DFT results

## Cu2MnO4 in I41/amd
r²SCAN+U results
remark: elastically unstable
density: 5.12 g/cm³

## ordered Ba0.5Sr0.5Mg3 in No. 38
r2SCAN meta-GGA results
density: 2.40 g/cm³

## AcTaO4 in No. 14
r2SCAN meta-GGA results
density: 8.39 g/cm³
cohesive energy: 7.25 eV/atom

## Ag3GaSiO5 in P4/n
r2SCAN meta-GGA results
density: 6.26 g/cm³
energy above competing phases: 46 meV/atom
cohesive energy: 4.51 eV/atom

## Si0.63Y0.37O1.531N0.189 glass
a learned potential results
density: 3.512 g/cm³
number density: 74.032 atoms/nm³
mean coordination of the cations: 4.945

## Ba3CuTa2O9 in No. 12
r2SCAN meta-GGA results
remark: elastically unstable
density: 7.92 g/cm³

## VCr2B4 in No. 71, NM calculation
r2SCAN meta-GGA results
density: 5.87 g/cm³
cohesive energy: 5.77 eV/atom
states at Fermi level: 0.568 per eV per atom

## Ti2ZnIn in No. 123
GGA-PBEsol results
density: 6.89 g/cm³
energy above competing phases: 2 meV/atom
states at Fermi level: 1.00 per eV per atom